DFT results

## Ag5AsSe6 in C2/m
DFT (r2SCAN) results
interband ε2 (0.5 eV): 93
interband ε2 (0.75 eV): 55
interband ε2 (1 eV): 27
interband ε2 (1.25 eV): 14
interband ε2 (1.5 eV): 7.9
interband ε2 (2 eV): 4.4

## Y8Si3PS4 in R-3m
DFT (r2SCAN) results
interband ε2 (3 eV): 8.0
interband ε2 (5 eV): 6.5

## CaGaSn in P3m1
DFT (r2SCAN) results
interband ε2 (0.5 eV): 0.14
interband ε2 (0.75 eV): 2.4
interband ε2 (1 eV): 4.2
interband ε2 (1.25 eV): 10
interband ε2 (1.5 eV): 19
interband ε2 (2 eV): 16

## Pd3Pt2Cu3 in Immm
DFT (r2SCAN) results
interband ε2 (0.5 eV): 100
interband ε2 (0.75 eV): 63
interband ε2 (1 eV): 47
interband ε2 (1.25 eV): 42
interband ε2 (1.5 eV): 33
interband ε2 (2 eV): 19

## Al5Ru in P-62m
DFT (r2SCAN) results
interband ε2 (3 eV): 32
interband ε2 (5 eV): 13

## Al3Ni3ScZr2 in Amm2
DFT (r2SCAN) results
interband ε2 (0.5 eV): 18
interband ε2 (0.75 eV): 31
interband ε2 (1 eV): 29
interband ε2 (1.25 eV): 28
interband ε2 (1.5 eV): 30
interband ε2 (2 eV): 29

## La3Pd3Ge8 in C2/m
DFT (r2SCAN) results
interband ε2 (0.5 eV): 82
interband ε2 (0.75 eV): 46
interband ε2 (1 eV): 35
interband ε2 (1.25 eV): 26
interband ε2 (1.5 eV): 23
interband ε2 (2 eV): 22

## LaMg6Y in P-6m2
DFT (r2SCAN) results
interband ε2 (3 eV): 8.0
interband ε2 (5 eV): 5.4

## F9RbZn3 in P6/mmm
DFT (r2SCAN) results
interband ε2 (3 eV): 0.05
interband ε2 (5 eV): 0.04

## Mn2WSi in P4/mmm
DFT (r2SCAN) results
interband ε2 (3 eV): 17
interband ε2 (5 eV): 12

## Au4Ba3Zn2 in C2/m
DFT (r2SCAN) results
interband ε2 (0.5 eV): 42
interband ε2 (0.75 eV): 19
interband ε2 (1 eV): 20
interband ε2 (1.25 eV): 19
interband ε2 (1.5 eV): 16
interband ε2 (2 eV): 11

## CRh3Zn in Pm-3m
DFT (r2SCAN) results
interband ε2 (0.5 eV): 14
interband ε2 (0.75 eV): 21
interband ε2 (1 eV): 26
interband ε2 (1.25 eV): 27
interband ε2 (1.5 eV): 30
interband ε2 (2 eV): 33

## PdRu5Zr6 in Immm
DFT (r2SCAN) results
interband ε2 (3 eV): 18
interband ε2 (5 eV): 13

## Al16Hf6Rh7 in Fm-3m
DFT (r2SCAN) results
interband ε2 (3 eV): 14
interband ε2 (5 eV): 9.8

## Ca2CuGa3 in Cm
DFT (r2SCAN) results
interband ε2 (3 eV): 12
interband ε2 (5 eV): 5.3

## B3CoMoW2 in Cmcm
DFT (r2SCAN) results
interband ε2 (3 eV): 16
interband ε2 (5 eV): 14